[HSE06] monoclinic Bi3K3S2Se3Te in Cm (remark: doubtful: it includes the strain energy of another functional's geometry): mixing energy relative to KBiSSe and KBiTeSe in the R3m structure = 16.01 meV/atom